DFT results

formula; functional; remark; result
a-Hf0.55Zr0.45Ox; r2SCAN+rVV10; a learned potential made the glass; "mean Born charge (Hf) 5.05 e; mean Born charge (O) -2.54 e; mean Born charge (Zr) 5.15 e"
a-Sn0.71Ga0.15In0.14O1.86; r2SCAN+rVV10; a learned potential made the glass; "mean Born charge (Ga) 3.08 e; mean Born charge (In) 3.39 e; mean Born charge (O) -2.08 e; mean Born charge (Sn) 4.10 e"